Calculated properties

SCAN run on BeTe (F-43m) finished: unit cell volume = 179.1 Å³, number of formula units Z = 4
DFT (r2SCAN) run on PbHgSeTe (P2/m) finished: unit cell volume (Z = 2) = 235.0 Å³